Computed values

Within DFT-HSE06, Ta₂Au₂In (I4/mmm) is found to have a density of electronic states g(E) within roughly 0.2 eV on either side of the Fermi level of 0.631 states/eV per atom. Within OFR2, Ti₃C₂ (P-3m1) is found to have a density of electronic states g(E) within roughly 0.2 eV on either side of the Fermi level of 0.659 states/eV per atom. Within MS-B86bl, Zr₂NbVN₄ (P3m1) (remark: doubtful: the average over energy may be far from the value at the Fermi level itself, and can even change the other way) is found to have a density of electronic states g(E) within roughly 0.2 eV on either side of the Fermi level of 0.390 states/eV per atom. Ta2MoOs (Fm-3m) (+4.5% biaxial strain in the (111) plane, other dimensions held) was studied in revTPSS, where its density of electronic states g(E) within roughly 0.2 eV on either side of the Fermi level equals 0.263 states/eV per atom and its average Fermi velocity equals 4.495 10⁵ m/s. Within DFT-HSE06, Hf₂IrSi₂ (P4/mbm) is found to have a density of electronic states g(E) within roughly 0.2 eV on either side of the Fermi level of 0.286 states/eV per atom. Within DFT (LDA), CsCl-type RhIn (biaxially strained by +1.6% in the (110) plane, cell otherwise fixed) is found to have a density of electronic states g(E) within roughly 0.2 eV on either side of the Fermi level of 0.621 states/eV per atom, an average Fermi velocity of 3.975 10⁵ m/s, a strain energy per atom of 9.841 meV per atom and an average of the two in-plane principal stresses (tension taken as positive) of 6.029 GPa. Ni2AuSn2 (P3m1) (at 6 GPa) was studied in DFT-HSE06, where its density of electronic states g(E) within roughly 0.2 eV on either side of the Fermi level equals 0.283 states/eV per atom. Within DFT-r2SCAN, ZnY₃N (Pmmm) is found to have a density of electronic states g(E) within roughly 0.2 eV on either side of the Fermi level of 0.629 states/eV per atom, a free-carrier plasma energy averaged over all directions of 2.980 eV and a direction-averaged resistivity scaling figure of merit (ρ0λ) of 21.25 10⁻¹⁶ Ω m². The (10-10) surface of U4ReOsAl6 (P-3m1) (4.5 Å film) was studied in rVV10, where its density of electronic states g(E) within roughly 0.2 eV on either side of the Fermi level equals 1.487 states/eV per atom, its spin polarisation near the Fermi level equals 30.85 % and its max. atomic spin moment ms equals 1.043 Bohr magnetons. Within LDA (VWN), MgAg2Cu (I4/mmm) (+2.4% biaxial strain in the (110) plane, other dimensions held) is found to have a density of electronic states g(E) within roughly 0.2 eV on either side of the Fermi level of 0.304 states/eV per atom and an average Fermi velocity of 12.06 10⁵ m/s. a (100)-oriented Rh₃Pt surface (I4/mmm) (film thickness 5.7 Å) was studied in DFT-HSE06, where its density of electronic states g(E) within roughly 0.2 eV on either side of the Fermi level equals 0.895 states/eV per atom. Within DFT-r2SCAN, Rb3ZnF6 (P-1) (on the lattice of K3ZnF6) is found to have a density of electronic states g(E) within roughly 0.2 eV on either side of the Fermi level of 0.794 states/eV per atom. Y₄CuAg₂In (R-3m) (constrained to the La₄CuAg₂In lattice) was studied in DFT-r2SCAN, where its density of electronic states g(E) within roughly 0.2 eV on either side of the Fermi level equals 0.792 states/eV per atom. Within WC, Ni₅CuGa₄ (P4/mmm) is found to have a density of electronic states g(E) within roughly 0.2 eV on either side of the Fermi level of 0.472 states/eV per atom. Within WC, Ti₂FeIr₂PdTl₂ (P-4m2) is found to have a density of electronic states g(E) within roughly 0.2 eV on either side of the Fermi level of 0.448 states/eV per atom. Ta₅WMn₄ (P4/mmm) (P = 3 GPa) was studied in DFT-PBEsol, where its density of electronic states g(E) within roughly 0.2 eV on either side of the Fermi level equals 0.510 states/eV per atom. Within DFT (LDA), HfZrMoCo (P4mm) (constrained to the HfZrMoRh lattice) is found to have a density of electronic states g(E) within roughly 0.2 eV on either side of the Fermi level of 1.008 states/eV per atom, an average Fermi velocity of 2.938 10⁵ m/s, a spin polarisation near the Fermi level of -4.68 % and a max. atomic spin moment ms of 0.180 Bohr magnetons. Within DFT-r2SCAN, La₄PtZn₂Pd (Pmm2) (constrained to the La₄PtNi₂Pd lattice) is found to have a density of electronic states g(E) within roughly 0.2 eV on either side of the Fermi level of 0.916 states/eV per atom. Within LDA (VWN), Hf₃C₂ (R-3m) is found to have a density of electronic states g(E) within roughly 0.2 eV on either side of the Fermi level of 0.470 states/eV per atom. Within r²SCAN+SOC, BaPt₄In (F-43m) is found to have a density of electronic states g(E) within roughly 0.2 eV on either side of the Fermi level of 0.339 states/eV per atom. TiMn₂Ga (Fm-3m) (under biaxial strain of -1.2% in the (001) plane) was studied in r²SCAN+rVV10 (remark: doubtful), where its density of electronic states g(E) within roughly 0.2 eV on either side of the Fermi level equals 0.747 states/eV per atom, its average Fermi velocity equals 3.929 10⁵ m/s, its spin polarisation near the Fermi level equals -21.42 %, its max. atomic spin moment ms equals 3.125 Bohr magnetons, its strain energy per atom equals 1.635 meV per atom and its average of the two in-plane principal stresses (tension taken as positive) equals -1.265 GPa. Within DFT-r2SCAN, Ca₈Co (Fm-3m) (remark: doubtful) is found to have a density of electronic states g(E) within roughly 0.2 eV on either side of the Fermi level of 0.750 states/eV per atom. Within r²SCAN-L, HfMnRu2 (P4/mmm) is found to have a density of electronic states g(E) within roughly 0.2 eV on either side of the Fermi level of 0.502 states/eV per atom, an average Fermi velocity of 4.380 10⁵ m/s, a spin polarisation near the Fermi level of 56.59 % and a max. atomic spin moment ms of 3.457 Bohr magnetons. a (001)-oriented beta-TiCu₄ surface (film thickness 19.2 Å) was studied in BEEF-vdW, where its density of electronic states g(E) within roughly 0.2 eV on either side of the Fermi level equals 0.514 states/eV per atom.